## BaSr2SnN (P4/mmm, No. 123)
r2SCAN+rVV10 results
magnitude of the Sr quadrupole coupling constant: 116 MHz
highest Sr NQR frequency: 19.4 MHz
zz component of the Sn electric-field-gradient tensor in its principal axis system: -2.76 ×10²¹ V/m²
η of the EFG at Sn: 0.00
zz component of the N electric-field-gradient tensor in its principal axis system: 2.74 ×10²¹ V/m²
η of the EFG at N: 0.00

## CaCoGa3 (C2/m)
DFT (r2SCAN) results
magnitude of the Co quadrupole coupling constant: 14.1 MHz
highest Co NQR frequency: 2.96 MHz

## NaTl3In2Br6 (C2/m, No. 12)
r2SCAN+rVV10 results
magnitude of the In quadrupole coupling constant: 20.8 MHz
highest In NQR frequency: 3.24 MHz

## Na2CrTi2Se6 (P-1, No. 2)
DFT (r2SCAN) results
magnitude of the Cr quadrupole coupling constant: 6.58 MHz
highest Cr NQR frequency: 3.51 MHz
zz component of the Ti electric-field-gradient tensor in its principal axis system: 2.10 ×10²¹ V/m²
η of the EFG at Ti: 0.86
magnitude of the Ti quadrupole coupling constant: 12.5 MHz
highest Ti NQR frequency: 2.47 MHz

## La2RuRhB2N2 (P-4m2, No. 115)
DFT (r2SCAN) results
magnitude of the Ru quadrupole coupling constant: 140 MHz
highest Ru NQR frequency: 42.0 MHz
zz component of the Rh electric-field-gradient tensor in its principal axis system: 15.5 ×10²¹ V/m²
η of the EFG at Rh: 0.00
zz component of the B electric-field-gradient tensor in its principal axis system: -1.45 ×10²¹ V/m²
η of the EFG at B: 0.24

## Ti3Ni2In3 (P-62m, No. 189)
DFT (r2SCAN) results
magnitude of the Ni quadrupole coupling constant: 4.73 MHz
highest Ni NQR frequency: 2.37 MHz
zz component of the In electric-field-gradient tensor in its principal axis system: -9.06 ×10²¹ V/m²
η of the EFG at In: 0.41
magnitude of the In quadrupole coupling constant: 169 MHz
highest In NQR frequency: 27.8 MHz

## NaTcH2Cl8 (C2/m, No. 12)
r2SCAN+rVV10 results
magnitude of the Tc quadrupole coupling constant: 18.2 MHz
highest Tc NQR frequency: 3.01 MHz
zz component of the H electric-field-gradient tensor in its principal axis system: 2.28 ×10²¹ V/m²
η of the EFG at H: 0.02
magnitude of the H quadrupole coupling constant: 0.158 MHz
highest H NQR frequency: 0.119 MHz

## Y2NiPdAl4 (Amm2, No. 38)
DFT (r2SCAN) results
magnitude of the Pd quadrupole coupling constant: 61.0 MHz
highest Pd NQR frequency: 18.1 MHz

## Na3Li2AlSi2O8 (Cmce)
DFT (r2SCAN) results
magnitude of the Al quadrupole coupling constant: 2.70 MHz
highest Al NQR frequency: 0.809 MHz

## CaMgAu (I4/mmm, No. 139)
DFT (r2SCAN) results
magnitude of the Mg quadrupole coupling constant: 5.24 MHz
highest Mg NQR frequency: 1.50 MHz

## CaMnF6 (C2/m, No. 12)
r2SCAN+U results
magnitude of the Mn quadrupole coupling constant: 0.344 MHz
highest Mn NQR frequency: 0.092 MHz

## CaIr4B4 (P42/n)
DFT (r2SCAN) results
magnitude of the B quadrupole coupling constant: 1.50 MHz
highest B NQR frequency: 0.795 MHz

## Ca2Ni3ZnAs4 (P-4m2, No. 115)
DFT (r2SCAN) results
magnitude of the Zn quadrupole coupling constant: 0.644 MHz
highest Zn NQR frequency: 0.193 MHz

## BaSrAg5Al5 (Amm2, No. 38)
DFT (r2SCAN) results
magnitude of the Sr quadrupole coupling constant: 26.5 MHz
highest Sr NQR frequency: 4.31 MHz

## CaHf2Zn9 (R-3m, No. 166)
DFT (r2SCAN) results
magnitude of the Hf quadrupole coupling constant: 959 MHz
highest Hf NQR frequency: 206 MHz

## VCrNi14 (P4/mmm, No. 123)
DFT (r2SCAN) results
magnitude of the Cr quadrupole coupling constant: 3.91 MHz
highest Cr NQR frequency: 1.95 MHz

## PdIn4 (I4/mmm, No. 139)
DFT (r2SCAN) results
magnitude of the In quadrupole coupling constant: 208 MHz
highest In NQR frequency: 34.6 MHz

## Na5MoO4N (Cmcm, No. 63)
DFT (r2SCAN) results
magnitude of the O quadrupole coupling constant: 2.50 MHz
highest O NQR frequency: 0.739 MHz
zz component of the N electric-field-gradient tensor in its principal axis system: -2.07 ×10²¹ V/m²
η of the EFG at N: 0.42
magnitude of the N quadrupole coupling constant: 1.02 MHz
highest N NQR frequency: 0.875 MHz

## Rb2CaPbSb2 (Ibam, No. 72)
r2SCAN+rVV10 results
magnitude of the Ca quadrupole coupling constant: 1.12 MHz
highest Ca NQR frequency: 0.232 MHz
zz component of the Pb electric-field-gradient tensor in its principal axis system: -7.84 ×10²¹ V/m²
η of the EFG at Pb: 0.20
zz component of the Sb electric-field-gradient tensor in its principal axis system: 17.6 ×10²¹ V/m²
η of the EFG at Sb: 0.95

## Hg2Zn2O2(SO4)2·H2O (Pbcm, No. 57)
DFT (r2SCAN) results
magnitude of the H quadrupole coupling constant: 0.203 MHz
highest H NQR frequency: 0.158 MHz
zz component of the S electric-field-gradient tensor in its principal axis system: -1.20 ×10²¹ V/m²
η of the EFG at S: 0.77
magnitude of the S quadrupole coupling constant: 2.01 MHz
highest S NQR frequency: 1.10 MHz